Simulation summary

hybrid DFT (HSE06) predicts that YRuO3 (space group Pnma) has a maximum phonon frequency ω_max at Γ (HSE06, no NAC) of 677 1/cm, a band strength A of the most intense infrared absorption with the HSE06 hybrid functional of 818 km/mol per formula unit, a HSE06 total integrated infrared absorption intensity per unit volume of 69.57 km/mol per Å³, a fraction of the total IR intensity in the strongest line (HSE06) of 21 % and a strongest IR-active phonon frequency from the HSE06 hybrid functional of 577 1/cm.